Computed values

hafnium molybdenum arsenide (Hf2MoAs6) [C222]; DFT (PBEsol); cell volume V (Z = 2): 306.0 Å³; volume per atom: 17.00 Å³
Fe5Ni3 intermetallic [C222]; SevenNet-0 (machine-learned potential); cell volume V: 181.9 Å³; number of atoms in the cell: 16; volume per atom: 11.37 Å³
Ba2Nb3O9 [P-3m1]; DFT (r2SCAN); unit-cell volume (14 atoms): 196.7 Å³
SrZn2N2 [P-3m1]; hybrid DFT (HSE06); conventional cell volume: 67.20 Å³; number of atoms in the cell: 5
Pt3Cu4 intermetallic [R3m]; MEAM (force field); cell volume (hexagonal axes, Z = 3): 284.4 Å³
SrNiF6 [R-3m]; hybrid DFT (HSE06); unit cell volume (hexagonal axes): 297.4 Å³; number of atoms in the cell: 24
ruthenium iridium tantalum selenide (RuIrTaSe6) [Pnma]; r²SCAN+rVV10; unit cell volume: 773.3 Å³; number of atoms in the cell: 36
copper scandium oxide (Cu2ScO4) [I41/a]; DFT (r2SCAN); unit cell volume (28 atoms): 276.6 Å³; volume per atom: 9.880 Å³
Ca2ScCu9 intermetallic [C2/m]; MACE-MPA-0 (machine-learned potential); unit cell volume (24 atoms): 381.6 Å³
2H-SiC [P63mc]; DFT (r2SCAN); unit cell volume (4 atoms): 41.31 Å³; volume per atom: 10.33 Å³
lead mercury bromide (Pb3HgBr6) [P-3m1]; r²SCAN+rVV10; unit cell volume (Z = 2): 700.6 Å³
Ta2WRu intermetallic [F-43m]; TPSS; conventional cell volume (Z = 4): 257.8 Å³